{"compound": "Ag3CuSe2", "space_group": "I4_132, cubic", "method": "r2SCAN", "cell volume V [Å³]": 982.6, "number of formula units Z": 8}
{"compound": "Mg14CrAl", "space_group": "P-6m2, hexagonal", "method": "r2SCAN", "cell volume V [Å³]": 344.3, "number of atoms in the cell": 16}
{"compound": "Pd3NiSi4", "space_group": "R3, rhombohedral", "method": "PBEsol", "cell volume V (hexagonal axes) [Å³]": 320.1, "number of formula units Z": 3}
{"compound": "Zr2TaRuO8", "space_group": "Imm2", "method": "PBEsol", "cell volume V (Z = 2) [Å³]": 286.6}
{"compound": "SiGeO4", "space_group": "P6_3mc, hexagonal", "method": "PBEsol", "cell volume V (12 atoms) [Å³]": 226.8}
{"compound": "Pd7Ga", "space_group": "Fm-3m, cubic", "method": "r2SCAN", "cell volume V (Z = 4) [Å³]": 472.0}
{"compound": "IrGeP", "space_group": "P213", "method": "r2SCAN", "cell volume V (12 atoms) [Å³]": 201.2, "volume per atom [Å³]": 16.77}
{"compound": "SnCdTeSe", "space_group": "P4/mmm, tetragonal", "method": "OFR2", "cell volume V (4 atoms) [Å³]": 106.9, "volume per atom [Å³]": 26.73}
{"compound": "rutile GeO2", "method": "SevenNet-l3i5 (machine-learned potential)", "cell volume V [Å³]": 58.38, "number of formula units Z": 2, "volume per atom [Å³]": 9.730}
{"compound": "HfAgZn", "space_group": "P4/nmm, tetragonal", "method": "r2SCAN", "cell volume V (6 atoms) [Å³]": 106.4}
{"compound": "MgZn2Te3", "space_group": "C222_1, orthorhombic", "method": "PET-OMat-S (machine-learned potential)", "cell volume V (Z = 4) [Å³]": 748.6}
{"compound": "LiCu2VS4", "space_group": "P-42m", "method": "PET-OMAD-S (machine-learned potential)", "cell volume V [Å³]": 165.9, "number of formula units Z": 1}
{"compound": "beta-Si3N4", "space_group": "P6_3/m, hexagonal", "method": "PBEsol", "cell volume V (Z = 2) [Å³]": 146.3}
{"compound": "Li3SrAlTe4", "space_group": "P-43m", "method": "r2SCAN", "cell volume V [Å³]": 300.7, "number of formula units Z": 1, "volume per atom [Å³]": 33.41}
{"compound": "TaNb2VO10", "space_group": "P-4, tetragonal", "method": "PET-OMat-S+D3(BJ) (machine-learned potential)", "cell volume V [Å³]": 198.3, "number of formula units Z": 1, "volume per atom [Å³]": 14.16}
{"compound": "TiZrC2", "space_group": "P4/mmm, tetragonal", "method": "LDA", "cell volume V [Å³]": 44.76, "number of formula units Z": 1}
{"compound": "YTaO4", "space_group": "P2_1/c, monoclinic", "method": "SevenNet-0 (machine-learned potential)", "cell volume V (Z = 4) [Å³]": 308.0}
{"compound": "marcasite-type RuSb2", "space_group": "Pnnm", "method": "r2SCAN", "cell volume V (6 atoms) [Å³]": 129.0}
{"compound": "IrCu2", "space_group": "P-3m1, trigonal", "method": "vdW-DF-C09", "cell volume V (Z = 1) [Å³]": 37.68, "volume per atom [Å³]": 12.56}
{"compound": "MgTiPt4Ga2", "space_group": "Amm2, orthorhombic", "method": "MACE-MPA-0 (machine-learned potential)", "cell volume V [Å³]": 251.8, "number of formula units Z": 2, "volume per atom [Å³]": 15.74}
{"compound": "La2FeGe6", "space_group": "Amm2", "method": "r2SCAN", "cell volume V [Å³]": 391.9, "number of formula units Z": 2, "volume per atom [Å³]": 21.77}
{"compound": "Al4PAs2Sb", "space_group": "P-4m2, tetragonal", "method": "r2SCAN-L", "cell volume V [Å³]": 189.2, "number of atoms in the cell": 8}
{"compound": "In2Hf2O7", "space_group": "C2/m, monoclinic", "method": "PBEsol", "cell volume V (Z = 2) [Å³]": 329.8}
{"compound": "Rb3KNa2P2", "space_group": "P-4m2, tetragonal", "method": "r2SCAN+rVV10", "cell volume V [Å³]": 227.0, "number of formula units Z": 1, "volume per atom [Å³]": 28.37}